Calculated properties

| formula | symmetry | method | result |
|---|---|---|---|
| TlYSe2 | P63/mmc | r2SCAN+rVV10 | cell volume (Z = 2) 231.4 Å³ |
| SnP4O12 | C2/c | r2SCAN | unit cell volume (Z = 4) 882.0 Å³; volume per atom 12.97 Å³ |
| MgIrCoAl | F-43m | PBEsol | unit-cell volume 209.0 Å³; number of formula units Z 4 |
| Ag3BO3 | R32 | LDA | unit-cell volume (hexagonal axes, Z = 3) 261.1 Å³ |
| EuMnBi2 | I4/mmm | r2SCAN | unit cell volume (Z = 4) 464.8 Å³ |
| MgZnSnSe4 | Aem2 | PBEsol | volume of the conventional unit cell (Z = 4) 739.1 Å³ |
| ScNbO4 | I41/a | r2SCAN | cell volume (24 atoms) 262.3 Å³ |
| Ca4Li7Al | P2/m | SevenNet-0 (machine-learned potential) | volume of the unit cell (12 atoms) 318.0 Å³ |
| DyZrSb | I4/mmm | r2SCAN | unit cell volume 302.6 Å³; number of atoms in the cell 12; volume per atom 25.22 Å³ |
| Zn2Al | Fm-3m | HISS | unit cell volume (12 atoms) 218.4 Å³ |
| CaTaNO2 | P4mm | SevenNet-l3i5 (machine-learned potential) | unit cell volume 67.74 Å³; number of formula units Z 1 |
| GeTaWS7 | P2/m | r2SCAN+rVV10 | volume of the unit cell 1658 Å³; number of formula units Z 8 |
| La2Au | I4/mcm | r2SCAN | unit cell volume 377.5 Å³; number of atoms in the cell 12 |
| In3N2As | P3m1 | AM05 | unit cell volume 117.9 Å³; number of atoms in the cell 6; volume per atom 19.64 Å³ |
| AgBiMo2O8 | I-4 | r2SCAN | volume of the unit cell 320.9 Å³; number of atoms in the cell 24 |
| Sc2TaS6 | C2/m | r2SCAN+D4 | cell volume V 373.5 Å³; number of formula units Z 2 |